DFT results

DFT-PBEsol predicts that ordered Cs0.25K0.25Na0.5C (Pmm2) has a static k value of 9. HSE06+SOC predicts that holes in Ag2ZnSiSe4 (I-4) has a largest ratio of power factor to scattering time at 300 K of 25 ×10¹⁰ W/(m K² s), a largest ratio of power factor to scattering time at 600 K of 48 ×10¹⁰ W/(m K² s) and a largest ratio of power factor to scattering time at 900 K of 57 ×10¹⁰ W/(m K² s). DFT-HSE06 gives C21H17NO (P21) a calculated direct band gap of 3.85 eV and a calculated electronic band gap E_g with SOC included of 3.67 eV. DFT-r2SCAN gives BaZnAl3 (I4mm) a G of 38.9 GPa, a Young's modulus E of 94.5 GPa, a Poisson's ratio (μ) of 0.21, a D_calc of 4.15 g cm⁻³, a B of 55.1 GPa and a universal anisotropy factor A_U of 0.72.